K2MgU2Te6 in C2/m by r²SCAN+rVV10 -> intraband plasma frequency 0.22 eV, Fermi-surface rms average of v_F 0.89 ×10⁵ m/s, lowest plasma frequency ω_p 0.02 eV, largest principal plasma frequency 0.30 eV, product of resistivity and electron mean free path along the most favourable axis 554 ×10⁻¹⁶ Ω m², degree of transport spin polarisation 100 %
Y2RuZn4 in P4/nmm by r²SCAN -> intraband plasma frequency 1.92 eV, Fermi-surface rms average of v_F 4.45 ×10⁵ m/s, ρ_0λ product 62.2 ×10⁻¹⁶ Ω m², lowest plasma frequency ω_p 1.91 eV, largest principal plasma frequency 1.92 eV, product of resistivity and electron mean free path along the most favourable axis 59.0 ×10⁻¹⁶ Ω m²